Mg4ZrN4 (P-1) was studied in r2SCAN meta-GGA, where its magnetic moment equals 0.00 μB per atom. Within r2SCAN meta-GGA, langasite-type Ba3Zn3TeO14P2 (remark: signs depend on the cell's orientation) is found to have a piezoelectric stress coefficient (e11) of -0.45 C/m² and a piezoelectric stress coefficient (e14) of -0.02 C/m². Within HSE06 hybrid DFT, MgK2CsF5 (Immm) is found to have a calculated band gap of 8.21 eV. Within r2SCAN + spin-orbit coupling, CrSc3S6 (R-3) is found to have a spin magnetisation of 0.17 T. Within r2SCAN+rVV10 with HSE06 band edges, a lanthanum-for-strontium substitution in MgSr2As2 (Cmc21) (4a (0, 0.04, 0), allowed μ_i giving the lowest defect ΔH_f) (remark: further charges may be stable) is found to have a formation energy with Fermi level at valence band top (charge +1) of -0.84 eV and a formation energy with Fermi level at valence band top (charge 0) of 0.98 eV. Within r2SCAN0+SOC, VGaBa2O6 (Fm-3m) (at the lattice parameters of Ba2GaTaO6) is found to have a calculated band gap of 3.65 eV. CeKRbF6 (P-31c) was studied in r2SCAN shifted to the HSE06 gap, where its refractive index at 589 nm (across c) equals 1.45 and its refractive index at 589 nm (along c) equals 1.41. NO2OsF6 (Cmmm) was studied in HSE06 hybrid DFT, where its calculated least direct gap equals 3.61 eV. The (4 0 -1) surface of FeCr2S4 (iron chromium sulfide) (C2/m) (outermost layer a half-occupied layer of Fe, subsurface S) was studied in r2SCAN meta-GGA, where its surface energy equals 0.69 J/m². PdTeI2 (P-1) was studied in r2SCAN + spin-orbit coupling (remark: The undoped crystal's own electrons and holes change the coefficient by 10 μV/K or more up to 10¹⁸ per cm³ at 300 K, up to 10²⁰ at 600 K and up to 10²⁰ at 900 K, and the second set's often at heavier doping and lower temperature too. Those values, of which some even have their sign reversed, hang on the gap, and on giving electrons and holes the same relaxation time. r2SCAN usually makes a gap too narrow. HSE06 gives these bands a gap of 0.49 eV), where its undoped Seebeck coefficient with scattering by density of states (300 K) equals -214 μV/K, its undoped Seebeck coefficient with scattering by density of states (600 K) equals -136 μV/K and its undoped Seebeck coefficient with scattering by density of states (900 K) equals -106 μV/K. Nb4NiC2S4 (P2/m) was studied in r2SCAN meta-GGA, where its resistivity times mean free path along worst axis equals 136 ×10⁻¹⁶ Ω m². Within r2SCAN+rVV10, TaPt5 (Cmmm) is found to have a formation energy of -0.57 eV per atom.